According to r²SCAN+SOC, n-type carriers in cubic SrSc₂O₄ (strontium scandate) [Fd-3m] has a Seebeck coefficient at 300 K (doping 1e+18 per cm³) of -543 μV/K, a Seebeck coefficient at 300 K (doping 1e+19 per cm³) of -346 μV/K, a Seebeck coefficient at 300 K (doping 1e+20 per cm³) of -163 μV/K and a Seebeck coefficient at 300 K (doping 1e+21 per cm³) of -46 μV/K. According to r²SCAN+SOC, holes in Mg2CdZnS4 [I-42m] has a Seebeck coefficient at 300 K (doping 1e+18 per cm³) of 631 μV/K, a Seebeck coefficient at 300 K (doping 1e+19 per cm³) of 434 μV/K, a Seebeck coefficient at 300 K (doping 1e+20 per cm³) of 248 μV/K and a Seebeck coefficient at 300 K (doping 1e+21 per cm³) of 100 μV/K. At the HSE06+SOC level, n-type carriers in triclinic MgGaAlTe₂Se₂ [P1] shows a Seebeck coefficient at 300 K (doping 1e+18 per cm³) of -418 μV/K, a Seebeck coefficient at 300 K (doping 1e+19 per cm³) of -231 μV/K, a Seebeck coefficient at 300 K (doping 1e+20 per cm³) of -97 μV/K and a Seebeck coefficient at 300 K (doping 1e+21 per cm³) of -32 μV/K. According to HSE06+SOC, holes in the valence band of cubic zinc beryllium telluride Zn₃BeTe₄ [P-43m] has a Seebeck coefficient at 300 K (doping 1e+18 per cm³) of 459 μV/K, a Seebeck coefficient at 300 K (doping 1e+19 per cm³) of 264 μV/K, a Seebeck coefficient at 300 K (doping 1e+20 per cm³) of 101 μV/K and a Seebeck coefficient at 300 K (doping 1e+21 per cm³) of 29 μV/K. At the HSE06+SOC level, electrons in Bi2Te3 [P-3m1] shows a Seebeck coefficient at 300 K (doping 1e+18 per cm³) of -164 μV/K, a Seebeck coefficient at 300 K (doping 1e+19 per cm³) of -155 μV/K and a Seebeck coefficient at 300 K (doping 1e+20 per cm³) of -33 μV/K. At the HSE06+SOC level, holes in the valence band of trigonal lanthanum scandium molybdenum oxide LaScMoO₆ [P312] shows a Seebeck coefficient at 300 K (doping 1e+18 per cm³) of 714 μV/K, a Seebeck coefficient at 300 K (doping 1e+19 per cm³) of 515 μV/K, a Seebeck coefficient at 300 K (doping 1e+20 per cm³) of 318 μV/K and a Seebeck coefficient at 300 K (doping 1e+21 per cm³) of 132 μV/K. At the HSE06+SOC level, holes in the valence band of tetragonal magnesium hafnium tungsten oxide MgHfWO₆ [P4₂nm] shows a Seebeck coefficient at 300 K (doping 1e+18 per cm³) of 582 μV/K, a Seebeck coefficient at 300 K (doping 1e+19 per cm³) of 384 μV/K, a Seebeck coefficient at 300 K (doping 1e+20 per cm³) of 196 μV/K and a Seebeck coefficient at 300 K (doping 1e+21 per cm³) of 55 μV/K. At the r²SCAN+SOC level, n-type carriers in grossite calcium dialuminate shows a Seebeck coefficient at 300 K (doping 1e+18 per cm³) of -393 μV/K, a Seebeck coefficient at 300 K (doping 1e+19 per cm³) of -203 μV/K and a Seebeck coefficient at 300 K (doping 1e+20 per cm³) of -63 μV/K. At the r²SCAN+SOC level, holes in the valence band of orthorhombic strontium carbide Sr₂C₃ [Fdd2] (remark: The undoped crystal's own electrons and holes change the coefficient by 10 μV/K or more up to 10¹⁸ per cm³ at 900 K, and the second set's often at heavier doping and lower temperature too. Those values hang on the gap, and on giving electrons and holes the same relaxation time. r2SCAN usually makes a gap too narrow. HSE06 gives these bands a gap of 1.70 eV) shows a Seebeck coefficient at 300 K (doping 1e+18 per cm³) of 567 μV/K, a Seebeck coefficient at 300 K (doping 1e+19 per cm³) of 371 μV/K, a Seebeck coefficient at 300 K (doping 1e+20 per cm³) of 189 μV/K and a Seebeck coefficient at 300 K (doping 1e+21 per cm³) of 62 μV/K. At the r²SCAN+SOC level, n-type carriers in rhombohedral DyOF (dysprosium oxyfluoride) [R-3m] shows a Seebeck coefficient at 300 K (doping 1e+18 per cm³) of -661 μV/K, a Seebeck coefficient at 300 K (doping 1e+19 per cm³) of -463 μV/K, a Seebeck coefficient at 300 K (doping 1e+20 per cm³) of -264 μV/K and a Seebeck coefficient at 300 K (doping 1e+21 per cm³) of -78 μV/K. At the r²SCAN+SOC level, n-type carriers in tetragonal strontium copper oxide SrCu₂O₂ [I4₁/amd] shows a Seebeck coefficient at 300 K (doping 1e+18 per cm³) of -412 μV/K, a Seebeck coefficient at 300 K (doping 1e+19 per cm³) of -240 μV/K, a Seebeck coefficient at 300 K (doping 1e+20 per cm³) of -154 μV/K and a Seebeck coefficient at 300 K (doping 1e+21 per cm³) of -49 μV/K. According to HSE06+SOC, holes in the valence band of rhombohedral Sr₇Zr(BO₃)₆ [R-3] (remark: The holes are so heavy that they may hop rather than move in bands, which the calculation assumes) has a Seebeck coefficient at 300 K (doping 1e+18 per cm³) of 763 μV/K, a Seebeck coefficient at 300 K (doping 1e+19 per cm³) of 564 μV/K, a Seebeck coefficient at 300 K (doping 1e+20 per cm³) of 365 μV/K and a Seebeck coefficient at 300 K (doping 1e+21 per cm³) of 162 μV/K. According to r²SCAN+SOC, electrons in Ge3(PO4)F3 [P1] has a Seebeck coefficient at 300 K (doping 1e+18 per cm³) of -602 μV/K, a Seebeck coefficient at 300 K (doping 1e+19 per cm³) of -405 μV/K, a Seebeck coefficient at 300 K (doping 1e+20 per cm³) of -220 μV/K and a Seebeck coefficient at 300 K (doping 1e+21 per cm³) of -95 μV/K.